Cr6GaP (Pm-3) by MS1 => cell volume 89.29 Å³, number of formula units Z 1
half-Heusler MgPdSb by PBEsol => cell volume (Z = 4) 246.1 Å³
BCT-zinc oxide by WC => cell volume (8 atoms) 99.62 Å³, volume per atom 12.45 Å³
KTl2PaI8 (P2/m) by r2SCAN+rVV10 => cell volume 571.3 Å³, number of atoms in the cell 12
GeGa4Se7 (P-3m1) by rev-vdW-DF2 => cell volume 264.6 Å³, number of formula units Z 1
VSi2 (Fm-3m) by PBEsol => cell volume 184.7 Å³, number of formula units Z 4
cubic perovskite cesium lead fluoride by PBE => cell volume 117.3 Å³, number of atoms in the cell 5
Ni5Pt3Al2 (Pm) by r²SCAN => cell volume (10 atoms) 125.0 Å³
Np3PuO8 (Pm-3m) by r²SCAN => cell volume (Z = 1) 159.4 Å³
CaC2 (I4/mmm) by r²SCAN => cell volume (6 atoms) 95.58 Å³, volume per atom 15.93 Å³
Cs2PdZnBr6 (I4/mmm) by HSE06 => cell volume (20 atoms) 692.1 Å³
Cs2MoI6 (Amm2) by r2SCAN+rVV10 => cell volume (36 atoms) 1527 Å³, volume per atom 42.43 Å³
Ca5Sn2 (Cccm) by r²SCAN => cell volume (Z = 4) 910.8 Å³
V4Cr2Al3C3 (C2/c) by r²SCAN => cell volume (Z = 4) 560.2 Å³, volume per atom 11.67 Å³
OII-hafnia by PBE => cell volume (12 atoms) 120.3 Å³, volume per atom 10.03 Å³
Sr2FeCrSe6 (Fm-3m) by MACE-MPA-0 (machine-learned potential) => cell volume 962.9 Å³, number of formula units Z 4
CsCdBrCl2 (P4/mmm) by PET-OMAD-S (machine-learned potential) => cell volume (Z = 1) 149.0 Å³
CeZn3 (Cmcm) by r²SCAN => cell volume 307.8 Å³, number of atoms in the cell 16, volume per atom 19.24 Å³
Au2SbTe (Amm2) by HSE06 => cell volume 197.9 Å³, number of atoms in the cell 8
CaY2Al6 (P6/mmm) by r²SCAN => cell volume 193.0 Å³, number of atoms in the cell 9
CaNi3O5 (P21/m) by r²SCAN => cell volume 176.9 Å³, number of formula units Z 2
Mg3ZnGe2O8 (R-3m) by rigid-ion Morse (force field) => cell volume (hexagonal axes, 42 atoms) 432.0 Å³
Pd2PtAl3 (P4/mmm) by HSE12s => cell volume 85.34 Å³, number of formula units Z 1
Eu2GeSe4 (P21) by PBE+U => cell volume (Z = 2) 411.3 Å³, volume per atom 29.38 Å³